First-principles data

rock-salt RbF (Fm-3m) by LDA → volume of the unit cell (Z = 4) 162.1 Å³
strontium platinum zinc nitride (Sr$_2$PtZnN) (P4/mmm) by r2SCAN → volume of the unit cell 112.9 Å³, number of formula units Z 1
GdBe2GeSi (I4mm) by r2SCAN → volume of the unit cell (10 atoms) 154.1 Å³
intermetallic PtAuBi$_2$ (P$\bar{3}$m1) by WC → volume of the unit cell 96.24 Å³, number of atoms in the cell 4, volume per atom 24.06 Å³
TaMo (P4mm) by PET-MAD-S 1.6 (machine-learned potential) → volume of the unit cell 101.0 Å³, number of formula units Z 3, volume per atom 16.84 Å³
hexagonal WC (P-6m2) by AM05 → volume of the unit cell (2 atoms) 20.60 Å³
Sb2S3 (P21/m) by r2SCAN+rVV10 → volume of the unit cell 741.3 Å³, number of formula units Z 6
lithium cobalt iron oxide (Li$_3$Co$_2$Fe$_2$O$_8$) (C2/m) by r2SCAN+U → volume of the unit cell (30 atoms) 257.1 Å³
W3MoSi8 (C2/m) by PET-MAD-S 1.6 (machine-learned potential) → volume of the unit cell 319.5 Å³, number of atoms in the cell 24
Pt$_3$Ta$_2$S$_2$Se$_8$ (C2/m) by r2SCAN+D3(BJ) → volume of the unit cell (30 atoms) 641.6 Å³, volume per atom 21.39 Å³
tungsten hafnium nitride (WHfN$_2$) (P$\bar{6}$m2) by r2SCAN → volume of the unit cell 43.82 Å³, number of formula units Z 1
antifluorite Be2B (Fm-3m) by r2SCAN → volume of the unit cell (Z = 4) 96.50 Å³
intermetallic Ca$_2$Ru$_2$Ga$_3$ (C2/m) by r2SCAN → volume of the unit cell (Z = 2) 275.4 Å³, volume per atom 19.67 Å³
lacunar spinel GaMo$_4$Se$_8$ by MACE-MPA-0 (machine-learned potential) → volume of the unit cell 1092 Å³, number of atoms in the cell 52
rutile-type ZrO2 (P42/mnm) by rSCAN → volume of the unit cell (Z = 2) 76.92 Å³
intermetallic ThAu$_2$ (P6/mmm) by PBEsol → volume of the unit cell (3 atoms) 65.72 Å³